Computed values

According to HSE06, the Fe<sub>Al</sub> defect in glassy Al<sub>2</sub>HfO<sub>5</sub> (remark: this method missed its lab check; a learned potential made the glass; often inside a band) has a standard deviation over sites of the vertical level above valence band (charge 0 to +1) of 0.08 eV.